We ran DFT (r2SCAN) on GaTi2Si (Amm2) and found that its avg. Bader charge (Ti) is 1.27 e, its avg. Bader charge (Ga) is -1.13 e and its avg. Bader charge (Si) is -1.41 e.

When GaZnTm (P63/mmc) is calculated with DFT (r2SCAN), the avg. Bader charge (Tm) is 1.53 e, the avg. Bader charge (Zn) is -0.54 e and the avg. Bader charge (Ga) is -0.99 e.

We ran r2SCAN+rVV10 on C12H24Cl4CuN6O8S2 (P-1) and found that its avg. Bader charge (Cl) is -0.25 e.

When Rh3TiSc2 (Cmmm) is calculated with DFT (r2SCAN), the avg. Bader charge (Sc) is 1.57 e, the avg. Bader charge (Ti) is 1.48 e and the avg. Bader charge (Rh) is -1.54 e.

We ran DFT (r2SCAN) on In3Rh2NiMg3 (P-62m) and found that its avg. Bader charge (Mg) is 1.58 e, its avg. Bader charge (Ni) is -0.81 e, its avg. Bader charge (Rh) is -1.72 e and its avg. Bader charge (In) is -0.16 e.

When ThI2Cl2 (C2/m) is calculated with r2SCAN+rVV10, the avg. Bader charge (Th) is 2.44 e, the avg. Bader charge (I) is -0.54 e and the avg. Bader charge (Cl) is -0.68 e.

We ran DFT (r2SCAN) on FeNiSi2 (Cm) and found that its avg. Bader charge (Fe) is -0.32 e, its avg. Bader charge (Ni) is -0.53 e and its avg. Bader charge (Si) is 0.43 e.

We ran r2SCAN+U on Cs2TlCoF6 (Immm) and found that its avg. Bader charge (Cs) is 0.92 e, its avg. Bader charge (Tl) is 0.89 e, its avg. Bader charge (Co) is 1.97 e and its avg. Bader charge (F) is -0.78 e.

We ran DFT (r2SCAN) on Zn3CuTi4 (P4/mmm) and found that its avg. Bader charge (Ti) is 1.04 e, its avg. Bader charge (Cu) is -1.17 e and its avg. Bader charge (Zn) is -0.99 e.

When Ru4Ba7O15Br2 (R-3m) is calculated with DFT (r2SCAN), the avg. Bader charge (Ba) is 1.60 e, the avg. Bader charge (Ru) is 1.90 e, the avg. Bader charge (O) is -1.15 e and the avg. Bader charge (Br) is -0.82 e.

When tantalum disilicide (I4/mmm) is calculated with DFT (r2SCAN), the avg. Bader charge (Ta) is 0.95 e and the avg. Bader charge (Si) is -0.47 e.

We ran DFT (r2SCAN) on PtSr3LiO6 (R-3c) and found that its avg. Bader charge (Li) is 0.91 e, its avg. Bader charge (Sr) is 1.59 e, its avg. Bader charge (Pt) is 1.68 e and its avg. Bader charge (O) is -1.23 e.